Computed values

At the r²SCAN level, Re₂P in Pnma shows a theoretical SOC-corrected band gap of 0.00 eV. At the r2SCAN+rVV10 level, BaAg₂AsTe₄ in I222 shows a theoretical SOC-corrected band gap of 0.00 eV. According to r²SCAN, Sr₂Ni₃IrGe₄ in P4̄m2 has a theoretical SOC-corrected band gap of 0.00 eV. According to r²SCAN, BaCu₂GaSn in P4/nmm has a theoretical SOC-corrected band gap of 0.00 eV. At the r2SCAN's bands with HSE06's correction to the gap (with spin-orbit coupling) level, MgHg₃As₁₆ in P1̄ (temperature: 600, carriers: electrons, doping: 19) shows a theoretical SOC-corrected band gap of 0.79 eV.